Computed values

MgAg3Ga3 in R-3 | r²SCAN | plasma frequency 5.14 eV | root mean square (RMS) electron velocity on the Fermi surface 9.33 ×10⁵ m/s | interconnect figure of merit ρλ 18.3 ×10⁻¹⁶ Ω m² | plasma frequency along the direction where it is lowest 4.85 eV | ħω_p (max) 5.68 eV | ρ0λ along the best axis 15.5 ×10⁻¹⁶ Ω m²
MgZnAg₂ in Fm-3m | PBEsol | electron-phonon coupling strength λ 0.308 | electron mean free path at 300 K 19.18 nm
Mg₂ZrO₄ in Imma | r²SCAN | V/N 11.8 Å³/atom
Ni₇Zn₃ in C2/m | r²SCAN (remark: doubtful) | B0 187 GPa
La₂Zn₄Ga₃Al in P-4m2 | r²SCAN | 5d-projected electron count per La site in the occupied bands 2.4 | occupied La 5d band center relative to the Fermi level -2.22 eV | 4f-projected electron count per La site in the occupied bands 0.2 | occupied La 4f band center relative to the Fermi level -1.58 eV | 3d-projected electron count per Zn site in the occupied bands 9.9 | occupied Zn 3d band center relative to the Fermi level -7.52 eV
MoTe₂ in P-6m2, V_Mo center, Wyckoff site 2h, x = 1/3, y = 2/3, z = 0.32 | r2SCAN+rVV10 with HSE06 band edges (remark: further charges may be stable) | luminescence band width at 300 K for capture of a hole by the defect with charge -1 0.17 eV
WMo₂Si₂C₅ in R3m | PBEsol | mean density of states in a window of roughly ±0.2 eV centred on EF 0.458 states/eV per atom
La₃RhPt₈ in R-3m | r²SCAN | 5d-projected electron count per Pt site in the occupied bands 8.9 | occupied Pt 5d band center relative to the Fermi level -3.39 eV
amorphous Sn54Zr29Zn10Ga7 oxide | r2SCAN+rVV10 (remark: a learned potential made the glass) | ρ 6.033 g/cm^3 | Young's modulus (Y) 133.430 GPa | average cation coordination 5.761 | mean bond length 2.069 Å | energy of formation -2.321 eV per atom
KBrCl₂ in R-3m | PBEsol | average ε∞ 2.625 | directionally averaged long-wavelength refractive index 1.620 | linear birefringence (e-ray index minus o-ray index) 0.569
Sr₂CoO₂Cl₂ in I4/mmm, 600 K | r2SCAN+U | median group velocity of heat-carrying phonons along the direction of highest thermal conductivity 2.7 km/s | median lifetime of phonons carrying heat along the best-conducting direction 2.5 ps
Cu₂Ag₆Zn₃Si₂ in P-43m | r²SCAN | proportion of the positive part of the thermal expansion coefficient α at 300 K cancelled by phonons with Grüneisen parameter γ < 0, from the r2SCAN functional 0.00 % | fully quasi-harmonic mean linear thermal expansivity at T = 300 K computed with r2SCAN 26.1 ×10⁻⁶ K⁻¹ | mean linear CTE mismatch with 21 × 10⁻⁶/K at 300 K (r2SCAN) 0.6 ×10⁻⁶ K⁻¹
InGa₂P₃ in Cmc2₁ | B1WC | calculated electronic band gap 2.06 eV
monoclinic ZrO₂ in P2₁/c, nearest-neighbor Ge_Zr–Ga_Zr pair | r²SCAN (remark: the host may rearrange around Ga_Zr–Ge_Zr(+1); a level of Ga_Zr–Ge_Zr may be missing) | E_bind (> 0 is attractive) for (Ga_Zr-Ge_Zr)• from Ga_Zr× + Ge_Zr• 0.45 eV
C₅H₁₁NO₂ in P2₁/c, at a pressure of 4 GPa | rVV10 (remark: without LO-TO splitting) | ω_max(Γ) 3430 cm⁻¹
PF₅ in P6₃/mmc, at a pressure of 1 GPa | PET-MAD-S 1.6+D3(BJ) (machine-learned potential) | softest optical mode frequency at q = 0 (negative if unstable) 55.70 cm⁻¹